{"formula": "AlAsGaP", "sg": "I2₁2₁2₁", "xc": "DFT (PBEsol)", "conventional cell volume [Å³]": 688.2, "number of atoms in the cell": 32}
{"formula": "HfTiO4", "sg": "Pc", "xc": "MACE-MPA-0+D3(BJ) (machine-learned potential)", "unit cell volume (12 atoms) [Å³]": 130.4}
{"formula": "PtPdGeSi", "sg": "Pm", "xc": "DFT (PBEsol)", "volume of the unit cell (Z = 2) [Å³]": 122.9}
{"formula": "GdScS3", "sg": "Pnma", "xc": "optB88-vdW", "unit cell volume (Z = 4) [Å³]": 430.0}